DFT results

[r²SCAN+rVV10] chromium cobalt telluride Cr3CoTe8 (space group C2/m, #12), freestanding sheet, 2 layers thick: cleavage energy E_cl = 0.50 J/m^2
[rVV10] tantalum tin sulfide TaSn2S6 (space group C2/m, #12), freestanding sheet, 2 layers thick: cleavage energy E_cl = 0.38 J/m^2
[HSE06+D3] AlGeTe3 (space group P-31m), sheet, 1 layer: cleavage energy E_cl = 0.20 J/m^2
[PET-MAD-S 1.6+D3(BJ) (machine-learned potential)] tetragonal BiOBr, freestanding sheet, 2 layers thick: cleavage energy E_cl = 0.35 J/m^2
[r²SCAN+D3(BJ)] HfSeTe (space group Cm, #8), freestanding sheet, 1 monolayer: cleavage energy E_cl = 0.32 J/m^2
[PET-OMat-S+D3(BJ) (machine-learned potential)] YHBrI (space group P63mc), sheet, 2 layers: cleavage energy E_cl = 0.28 J/m^2
[rVV10] gallium selenide GaSe2 (space group P-1, #2), freestanding sheet, 1 monolayer: cleavage energy E_cl = 0.36 J/m^2
[HSE06+D3] PbCdI4 (space group C2/m), sheet, 1 layer: cleavage energy E_cl = 0.12 J/m^2
[rVV10] MoVTe4 (space group Cm), sheet, 1 layer: cleavage energy E_cl = 0.53 J/m^2
[rev-vdW-DF2] 3R-WS2 (space group R3m), sheet, 4 layers: cleavage energy E_cl = 0.41 J/m^2
[r²SCAN+D3(BJ)] zirconium titanium telluride Zr3TiTe8 (space group R-3m, #166), freestanding sheet, 3 layers thick: cleavage energy E_cl = 0.35 J/m^2
[PET-OMAD-S+D3(BJ) (machine-learned potential)] hafnium titanium platinum selenide HfTiPt2Se8 (space group C2, #5), freestanding sheet, 2 layers thick: cleavage energy E_cl = 0.75 J/m^2
[r²SCAN+D3(BJ)] aluminum selenide Al2Se3 (space group P3m1, #156), freestanding sheet, 2 layers thick: cleavage energy E_cl = 0.50 J/m^2
[r²SCAN+D3(BJ)] Sc3CF3 (space group R-3), sheet, 1 layer: cleavage energy E_cl = 0.49 J/m^2
[SevenNet-l3i5+D3(BJ) (machine-learned potential)] zirconium sulfide ZrS2 (space group R-3m, #166), freestanding sheet, 1 monolayer: cleavage energy E_cl = 0.38 J/m^2
[rVV10] GeTe (space group R-3m, #166), freestanding sheet, 2 layers thick: cleavage energy E_cl = 0.38 J/m^2
[HSE06+D3] HfZrS3Se (space group C2/m, #12), freestanding sheet, 2 layers thick: cleavage energy E_cl = 0.25 J/m^2
[optB88-vdW] HfTeSe4 (space group C2/m, #12), freestanding sheet, 1 monolayer: cleavage energy E_cl = 0.37 J/m^2
[HSE06+D3] Zr3S3Se2Te (space group Cm, #8), freestanding sheet, 2 layers thick: cleavage energy E_cl = 0.24 J/m^2
[HSE06+D3] CuB2C8N8 (space group C2/m), sheet, 1 layer: cleavage energy E_cl = 0.35 J/m^2
[HSE06+D3] bismuth selenide BiSe2 (space group C2/m, #12), freestanding sheet, 3 layers thick: cleavage energy E_cl = 0.39 J/m^2
[rev-vdW-DF2] Hf3TiTe8 (space group R-3m), sheet, 3 layers: cleavage energy E_cl = 0.34 J/m^2
[r²SCAN+rVV10] Bi2SSe2 (space group R3m), sheet, 2 layers: cleavage energy E_cl = 0.31 J/m^2
[r²SCAN+D3(BJ)] tin platinum sulfide Sn2PtS6 (space group C2/m, #12), freestanding sheet, 2 layers thick: cleavage energy E_cl = 0.33 J/m^2